DFT results

Al5 Ir1 (I4/mcm) by r2SCAN → V/N 17 A^3/atom
Ce2 Si7 (Cmmm) by r2SCAN → V/N 17 A^3/atom
Ni9In2Sb (P4/mmm) by r2SCAN → V/N 13 A^3/atom
wolframite-type ScTaO4 by PBEsol → V/N 12 A^3/atom